First-principles data

Y3Ag2Sn (Cmmm) | DFT-r2SCAN | ρλ product along the least favorable axis: 16.8 ×10⁻¹⁶ Ω m²